According to LDA, rhombohedral HfOHI (R3̄m) (remark: without LO-TO splitting) has a highest-frequency Γ mode without LO–TO splitting of 1328 cm-1.